compound & symmetry & method & remark & result \\
\hline
Sc$_{4}$N$_{3}$ & Pm$\bar{3}$m & optB88-vdW & - & conventional cell volume (Z = 1) 91.38 Å³ \\
Mg$_{3}$HfTi$_{2}$N$_{6}$ & C2/m & SevenNet-l3i5 (machine-learned potential) & - & conventional cell volume 250.1 Å³; number of atoms in the cell 24 \\
Ti2ZrNbSi4 & Pm & PET-OMat-S (machine-learned potential) & - & conventional cell volume 126.1 Å³; number of atoms in the cell 8 \\
Ga2Al3N3P2 & R3m & optPBE-vdW & - & conventional cell volume (hexagonal axes) 440.0 Å³; number of formula units Z 3 \\
CsVMoF$_{6}$ & Imma & r2SCAN+U & - & conventional cell volume 623.5 Å³; number of atoms in the cell 36 \\
CsHg$_{4}$P$_{2}$As & P4/mmm & optB88-vdW & - & conventional cell volume (8 atoms) 214.9 Å³ \\
MgAg2In & Fm-3m & r²SCAN & - & conventional cell volume (16 atoms) 299.6 Å³ \\
LaAu$_{2}$Ge$_{2}$ & I4/mmm & optB88-vdW & - & conventional cell volume 214.4 Å³; number of formula units Z 2 \\
Pb$_{3}$HfZr$_{2}$O$_{9}$ & Cmmm & GGA-PBE & - & conventional cell volume 439.7 Å³; number of atoms in the cell 30; volume per atom 14.66 Å³ \\
SnMo3Te8 & Pm & rVV10 & - & conventional cell volume 335.3 Å³; number of formula units Z 1 \\
KPF$_{6}$ (potassium hexafluorophosphate) & R$\bar{3}$ & r²SCAN & - & conventional cell volume (hexagonal axes) 310.9 Å³; number of formula units Z 3 \\
Fe3Co2PdNi6 & Pm & PET-OMat-S (machine-learned potential) & - & conventional cell volume 137.3 Å³; number of formula units Z 1; volume per atom 11.45 Å³ \\
ZnPbP2 & I-42d & LDA & - & conventional cell volume 360.9 Å³; number of atoms in the cell 16 \\
Y$_{2}$MoN$_{3}$ & C2/m & r²SCAN & - & conventional cell volume (Z = 4) 324.5 Å³; volume per atom 13.52 Å³ \\
antifluorite Li2Se & Fm-3m & r²SCAN & - & conventional cell volume 216.8 Å³; number of formula units Z 4 \\
hexagonal delafossite ScCuO$_{2}$ & - & r²SCAN & - & conventional cell volume (8 atoms) 102.6 Å³ \\
Li$_{2}$MnAs & F$\bar{4}$3m & GGA-PBE & - & conventional cell volume 227.0 Å³; number of formula units Z 4 \\
TiTaNiAl9 & Fmm2 & revTPSS & - & conventional cell volume (48 atoms) 728.8 Å³ \\
Hf2Zn2GeSi & I4mm & r²SCAN & - & conventional cell volume (12 atoms) 198.0 Å³ \\
Cu$_{2}$PbS$_{2}$Te & Imm2 & r²SCAN & doubtful: it relaxed to a cell whose proportions differ from the given one's by over 8% & conventional cell volume 283.6 Å³; number of atoms in the cell 12 \\
Y$_{2}$C$_{2}$IBr & Cm & PBE+D3(BJ) & - & conventional cell volume 271.6 Å³; number of formula units Z 2 \\
HfTi$_{2}$TaSi$_{4}$ & Pmmm & MACE-MPA-0 (machine-learned potential) & - & conventional cell volume 124.8 Å³; number of atoms in the cell 8; volume per atom 15.60 Å³ \\
half-Heusler MnPtSn & F$\bar{4}$3m & GGA-PBEsol & - & conventional cell volume 229.2 Å³; number of atoms in the cell 12 \\
HfIrGa$_{5}$ & P4/mmm & HSE & - & conventional cell volume 118.9 Å³; number of atoms in the cell 7 \\
Ta3W2Mo & P4/mmm & GGA-PBEsol & - & conventional cell volume 98.78 Å³; number of formula units Z 1 \\
Al$_{2}$B$_{4}$N$_{5}$P & P3m1 & rev-vdW-DF2 & - & conventional cell volume (12 atoms) 139.0 Å³ \\
BaCaGa3 & Cmcm & r²SCAN & - & conventional cell volume 561.8 Å³; number of atoms in the cell 20 \\
CdCoTe$_{2}$ & Pmc2$_{1}$ & r2SCAN+rVV10 & - & conventional cell volume (8 atoms) 240.3 Å³ \\
LiPb$_{7}$Sn$_{8}$Te$_{16}$ & Cm & HSEsol & - & conventional cell volume 2026 Å³; number of formula units Z 2; volume per atom 31.65 Å³ \\
Na4SnO3 & Cc & GGA-PBEsol & - & conventional cell volume 533.1 Å³; number of formula units Z 4 \\
antifluorite rubidium sulfide & Fm$\bar{3}$m & PET-MAD-S 1.6+D3(BJ) (machine-learned potential) & - & conventional cell volume 455.5 Å³; number of atoms in the cell 12; volume per atom 37.96 Å³ \\
CuZnO$_{2}$ & Ima2 & revPBE & doubtful & conventional cell volume 396.5 Å³; number of formula units Z 8; volume per atom 12.39 Å³ \\